orthorhombic Cd1 Hg2 Se1 Te2 (Cmc2_1); HSE06+D3; volume of the conventional unit cell: 757.0 Å³; number of formula units Z: 4; volume per atom: 31.54 Å³
orthorhombic C1 Te2 (Cmce); DFT (LDA); unit cell volume: 331.1 Å³; number of atoms in the cell: 12